Calculated properties

According to PET-OMat-S (machine-learned potential), monoclinic NiPdGeSi (space group P21/m) has a unit cell volume of 115.5 Å³ and a number of formula units Z of 2.